DFT results

Compound	Symmetry	Method	Remark	Net moment [μB/atom]
MnFeRh6	P4/mmm	DFT-r2SCAN	-	0.07
UCl4F	I4/m	r2SCAN+rVV10	-	0.00
Mo2S3	P21/m	DFT-r2SCAN	-	0.03
TiCo3Ga2	P4/mmm	DFT-r2SCAN	-	0.00
ordered Rb0.5Li0.5Cl	Cmcm	r2SCAN0	-	0.00
CrMn2I6	C2/m	r2SCAN+rVV10	-	1.56
CaCoO3	P21/m	r2SCAN+U	-	0.00
GdNiGe3	Cmmm	DFT-r2SCAN	-	0.00
Ca6MgCu22	Fm-3m	BEEF-vdW	-	0.00
ZnMn3Te4	R3m	r2SCAN+rVV10	not the ground state	1.88
Li7Mn9Rh7O32	Cm	r2SCAN+U	the magnetic order is undecided	0.49
Sn2VF6	C2/m	r2SCAN+U+rVV10	-	0.00
Ba3LuSnTaO9	P3m1	DFT-HSE06	-	0.00
Ag2In2TeS3	C2	r2SCAN+rVV10	-	0.00
La2RuCu3Sn4	P-4m2	DFT-r2SCAN	-	0.00
MgPtPuO6	P-31c	DFT-r2SCAN	-	0.00